DFT results

compound, space group, method, remark, result
Cu4Zn2Ru, R3m, DFT (r2SCAN), -, unit cell volume (hexagonal axes) 263.0 Å³; number of atoms in the cell 21
Ca3Mg2Cu2As4, P-3m1, HISS, -, volume of the conventional unit cell (11 atoms) 235.8 Å³
NaLiHgZnGa2S6, C2, hybrid DFT (HSE06), -, unit cell volume 529.9 Å³; number of atoms in the cell 24
Be2HgZnTe4, P3m1, PBEsol+U, -, unit cell volume (8 atoms) 211.6 Å³
Sn5GaFe8Ge2, I4/mmm, DFT-PBEsol, -, unit-cell volume (32 atoms) 432.0 Å³
monoclinic TaRbO3, -, DFT (r2SCAN), -, volume of the unit cell (Z = 8) 666.8 Å³
In2ZnGeP4, I-42m, r2SCAN+rVV10, -, volume of the unit cell 360.5 Å³; number of atoms in the cell 16
RuBi24Te23Se24, Cm, r2SCAN+rVV10, -, volume of the unit cell 4566 Å³; number of formula units Z 2; volume per atom 31.71 Å³
SnHgLi2Te4, I-4, r2SCAN+rVV10, -, cell volume V 521.6 Å³; number of formula units Z 2
GaAuBaSe3, Fdd2, r2SCAN+rVV10, -, unit cell volume 2681 Å³; number of formula units Z 16
NaBiS2, I41/amd, MACE-MPA-0 (machine-learned potential), -, unit-cell volume (16 atoms) 384.2 Å³; volume per atom 24.01 Å³
InAgNa2F6, Fm-3m, DFT-PBEsol, -, cell volume 674.8 Å³; number of formula units Z 4
Mg8CaB12O3, P3m1, DFT (r2SCAN), -, cell volume V 236.6 Å³; number of formula units Z 1
WTmO4Cl, P-1, DFT (r2SCAN), -, cell volume V 236.2 Å³; number of atoms in the cell 14
AlGaNAs, R3m, DFT (LDA), -, unit-cell volume (hexagonal axes) 189.6 Å³; number of atoms in the cell 12; volume per atom 15.80 Å³
FeNiZnSn, P4mm, MACE-MPA-0 (machine-learned potential), doubtful: it relaxed to a cell whose proportions differ from the given one's by over 8%, conventional cell volume (Z = 1) 57.16 Å³; volume per atom 14.29 Å³